{"formula": "CY6Zn23", "sg": "Fm-3m, #225", "xc": "r2SCAN", "mean Bader basin volume (Y) [Å³]": 15.5, "mean Bader basin volume (Zn) [Å³]": 16.6, "mean Bader basin volume (C) [Å³]": 18.4}
{"formula": "In2Sn5Bi2", "sg": "C2/m", "xc": "r2SCAN+rVV10", "mean Bader basin volume (In) [Å³]": 25.2, "mean Bader basin volume (Sn) [Å³]": 27.6, "mean Bader basin volume (Bi) [Å³]": 31.7}
{"formula": "AsISrZn", "sg": "R-3m, #166", "xc": "r2SCAN+rVV10", "mean Bader basin volume (Sr) [Å³]": 19.2, "mean Bader basin volume (Zn) [Å³]": 16.2, "mean Bader basin volume (As) [Å³]": 31.9, "mean Bader basin volume (I) [Å³]": 50.3}
{"formula": "BiCs3Se6Y2", "sg": "C2/m, #12", "xc": "r2SCAN+rVV10", "mean Bader basin volume (Cs) [Å³]": 37.0, "mean Bader basin volume (Y) [Å³]": 15.6, "mean Bader basin volume (Bi) [Å³]": 24.0, "mean Bader basin volume (Se) [Å³]": 37.3}
{"formula": "Cu2HgI5", "sg": "P1, #1", "xc": "r2SCAN+U+rVV10", "mean Bader basin volume (Cu) [Å³]": 15.5, "mean Bader basin volume (Hg) [Å³]": 27.8, "mean Bader basin volume (I) [Å³]": 42.9}
{"formula": "NiRhAl2", "sg": "P4/mmm", "xc": "r2SCAN", "mean Bader basin volume (Ni) [Å³]": 16.6, "mean Bader basin volume (Rh) [Å³]": 22.9, "mean Bader basin volume (Al) [Å³]": 5.5}
{"formula": "Bi5O12Zr2", "sg": "C2/m, #12", "xc": "r2SCAN", "mean Bader basin volume (Bi) [Å³]": 18.6, "mean Bader basin volume (Zr) [Å³]": 10.2, "mean Bader basin volume (O) [Å³]": 14.9}
{"formula": "In3Pt2Y", "sg": "P6/mmm, #191", "xc": "r2SCAN", "mean Bader basin volume (Y) [Å³]": 18.1, "mean Bader basin volume (Pt) [Å³]": 24.2, "mean Bader basin volume (In) [Å³]": 20.3}
{"formula": "NbO6Ti2", "sg": "P-31m, #162", "xc": "r2SCAN+U", "mean Bader basin volume (Ti) [Å³]": 7.2, "mean Bader basin volume (Nb) [Å³]": 9.1, "mean Bader basin volume (O) [Å³]": 12.1}
{"formula": "LiNdO6Ti2", "sg": "Pmc21, #26", "xc": "r2SCAN", "mean Bader basin volume (Li) [Å³]": 3.5, "mean Bader basin volume (Nd) [Å³]": 15.0, "mean Bader basin volume (Ti) [Å³]": 7.0, "mean Bader basin volume (O) [Å³]": 13.3}
{"formula": "Bi12CoO20", "sg": "I23", "xc": "r2SCAN+U", "mean Bader basin volume (Bi) [Å³]": 19.8, "mean Bader basin volume (Co) [Å³]": 8.7, "mean Bader basin volume (O) [Å³]": 14.1}
{"formula": "C14H19NO4", "sg": "P21, #4", "xc": "r2SCAN+rVV10", "mean Bader basin volume (C) [Å³]": 9.0, "mean Bader basin volume (H) [Å³]": 6.1, "mean Bader basin volume (O) [Å³]": 17.4, "mean Bader basin volume (N) [Å³]": 12.8}
{"formula": "C2GaHf4Zn", "sg": "P-6m2, #187", "xc": "r2SCAN", "mean Bader basin volume (Hf) [Å³]": 13.9, "mean Bader basin volume (Zn) [Å³]": 23.4, "mean Bader basin volume (Ga) [Å³]": 23.7, "mean Bader basin volume (C) [Å³]": 13.8}
{"formula": "CGdOs2P", "sg": "Cmcm, #63", "xc": "r2SCAN", "mean Bader basin volume (Gd) [Å³]": 15.4, "mean Bader basin volume (Os) [Å³]": 16.8, "mean Bader basin volume (C) [Å³]": 11.4, "mean Bader basin volume (P) [Å³]": 14.2}
{"formula": "PdRh2Sc4Sn", "sg": "R-3m, #166", "xc": "r2SCAN", "mean Bader basin volume (Sc) [Å³]": 10.9, "mean Bader basin volume (Rh) [Å³]": 25.9, "mean Bader basin volume (Pd) [Å³]": 23.9, "mean Bader basin volume (Sn) [Å³]": 27.6}
{"formula": "Y2Pt3ZnAl4", "sg": "P-4m2", "xc": "r2SCAN", "mean Bader basin volume (Y) [Å³]": 15.7, "mean Bader basin volume (Pt) [Å³]": 33.8, "mean Bader basin volume (Zn) [Å³]": 18.9, "mean Bader basin volume (Al) [Å³]": 7.9}
{"formula": "YCu2In3", "sg": "P6/mmm", "xc": "r2SCAN", "mean Bader basin volume (Y) [Å³]": 19.1, "mean Bader basin volume (Cu) [Å³]": 16.9, "mean Bader basin volume (In) [Å³]": 23.1}
{"formula": "La2Ru5Si4", "sg": "Fmmm, #69", "xc": "r2SCAN", "mean Bader basin volume (La) [Å³]": 21.2, "mean Bader basin volume (Ru) [Å³]": 20.0, "mean Bader basin volume (Si) [Å³]": 12.7}
{"formula": "GaInO3", "sg": "R-3, #148", "xc": "r2SCAN", "mean Bader basin volume (In) [Å³]": 11.7, "mean Bader basin volume (Ga) [Å³]": 7.3, "mean Bader basin volume (O) [Å³]": 12.2}
{"formula": "Cu2In3IrMg3", "sg": "P-62m, #189", "xc": "r2SCAN", "mean Bader basin volume (Mg) [Å³]": 6.0, "mean Bader basin volume (Ir) [Å³]": 31.1, "mean Bader basin volume (Cu) [Å³]": 19.9, "mean Bader basin volume (In) [Å³]": 24.2}
{"formula": "In6La2Sr", "sg": "P6/mmm, #191", "xc": "r2SCAN", "mean Bader basin volume (Sr) [Å³]": 20.6, "mean Bader basin volume (La) [Å³]": 26.0, "mean Bader basin volume (In) [Å³]": 31.1}
{"formula": "I5NiRb2", "sg": "I4mm, #107", "xc": "r2SCAN+U+rVV10", "mean Bader basin volume (Rb) [Å³]": 29.8, "mean Bader basin volume (Ni) [Å³]": 14.0, "mean Bader basin volume (I) [Å³]": 47.8}
{"formula": "NaSr3OsO6", "sg": "R-3c", "xc": "r2SCAN", "mean Bader basin volume (Na) [Å³]": 7.9, "mean Bader basin volume (Sr) [Å³]": 16.6, "mean Bader basin volume (Os) [Å³]": 10.5, "mean Bader basin volume (O) [Å³]": 14.6}
{"formula": "Li6Rh2O7", "sg": "P-1", "xc": "r2SCAN", "mean Bader basin volume (Li) [Å³]": 3.1, "mean Bader basin volume (Rh) [Å³]": 10.8, "mean Bader basin volume (O) [Å³]": 14.3}
{"formula": "SnTi2W", "sg": "P4/mmm, #123", "xc": "r2SCAN", "mean Bader basin volume (Ti) [Å³]": 10.9, "mean Bader basin volume (W) [Å³]": 22.9, "mean Bader basin volume (Sn) [Å³]": 24.2}
{"formula": "AuCuV2", "sg": "P4mm, #99", "xc": "r2SCAN", "mean Bader basin volume (V) [Å³]": 12.0, "mean Bader basin volume (Cu) [Å³]": 13.3, "mean Bader basin volume (Au) [Å³]": 20.1}
{"formula": "AuInZn", "sg": "F-43m, #216", "xc": "r2SCAN", "mean Bader basin volume (Au) [Å³]": 25.7, "mean Bader basin volume (Zn) [Å³]": 16.2, "mean Bader basin volume (In) [Å³]": 20.6}
{"formula": "InB3O6", "sg": "Ibam", "xc": "r2SCAN", "mean Bader basin volume (In) [Å³]": 11.6, "mean Bader basin volume (B) [Å³]": 1.3, "mean Bader basin volume (O) [Å³]": 12.8}
{"formula": "Ge2STe2", "sg": "Cmc21, #36", "xc": "r2SCAN+rVV10", "mean Bader basin volume (Ge) [Å³]": 18.6, "mean Bader basin volume (Te) [Å³]": 32.4, "mean Bader basin volume (S) [Å³]": 25.9}
{"formula": "CaMgPd", "sg": "P-62m, #189", "xc": "r2SCAN", "mean Bader basin volume (Ca) [Å³]": 14.7, "mean Bader basin volume (Mg) [Å³]": 9.6, "mean Bader basin volume (Pd) [Å³]": 42.6}
{"formula": "AsTe3Y4", "sg": "I4/mmm, #139", "xc": "r2SCAN+rVV10", "mean Bader basin volume (Y) [Å³]": 16.9, "mean Bader basin volume (As) [Å³]": 36.0, "mean Bader basin volume (Te) [Å³]": 39.9}
{"formula": "Sc2ZrRu3", "sg": "P4/mmm", "xc": "r2SCAN", "mean Bader basin volume (Sc) [Å³]": 10.1, "mean Bader basin volume (Zr) [Å³]": 12.8, "mean Bader basin volume (Ru) [Å³]": 22.3}